{"compound": "AsGePZn", "space_group": "P3m1, #156", "method": "PBEsol+D3(BJ)", "unit-cell volume [Å³]": 82.29, "number of formula units Z": 1}
{"compound": "CaIrO6Rb2", "space_group": "Fm-3m, #225", "method": "r²SCAN", "unit cell volume [Å³]": 591.6, "number of formula units Z": 4}
{"compound": "CdGa2S4", "space_group": "P-42c, #112", "method": "r²SCAN", "volume of the conventional unit cell [Å³]": 313.9, "number of formula units Z": 2}
{"compound": "SnV", "space_group": "I4/mmm, #139", "method": "rev-vdW-DF2", "unit-cell volume [Å³]": 156.8, "number of atoms in the cell": 8}
{"compound": "AgCl", "space_group": "F-43m", "method": "SevenNet-0 (machine-learned potential)", "unit cell volume [Å³]": 222.7, "number of formula units Z": 4}
{"compound": "AlGa3Bi4", "space_group": "P-43m", "method": "PBEsol", "unit cell volume [Å³]": 254.5, "number of formula units Z": 1}
{"compound": "vacancy-ordered double perovskite Br6Rb2Sn", "space_group": "Fm-3m, #225", "method": "r²SCAN+rVV10", "cell volume V [Å³]": 1187, "number of formula units Z": 4, "volume per atom [Å³]": 32.98}
{"compound": "NaMnRuBr6", "space_group": "P312", "method": "r²SCAN+U+rVV10", "unit cell volume [Å³]": 242.6, "number of formula units Z": 1}
{"compound": "CaPbS3Zn", "space_group": "Cmcm, #63", "method": "PBEsol", "volume of the unit cell (24 atoms) [Å³]": 539.9}
{"compound": "antifluorite Mg2Sn", "space_group": "Fm-3m, #225", "method": "LDA", "volume of the unit cell (12 atoms) [Å³]": 299.7}
{"compound": "CHf4N", "space_group": "I-4m2, #119", "method": "r²SCAN", "conventional cell volume [Å³]": 191.2, "number of atoms in the cell": 12, "volume per atom [Å³]": 15.93}
{"compound": "EuFO4S", "space_group": "Pnma, #62", "method": "r²SCAN", "cell volume V (28 atoms) [Å³]": 389.5}
{"compound": "HgNa2SiTe4", "space_group": "I-42m, #121", "method": "PBEsol", "volume of the conventional unit cell (Z = 2) [Å³]": 557.5, "volume per atom [Å³]": 34.84}
{"compound": "AlAsO4", "space_group": "P3121, #152", "method": "r²SCAN", "unit cell volume (18 atoms) [Å³]": 247.5, "volume per atom [Å³]": 13.75}
{"compound": "AgC2Na", "space_group": "P4/mmm, #123", "method": "r²SCAN", "unit-cell volume (Z = 1) [Å³]": 73.48}
{"compound": "CoF4Li", "space_group": "Cc, #9", "method": "r²SCAN+U", "volume of the unit cell [Å³]": 252.7, "number of formula units Z": 4}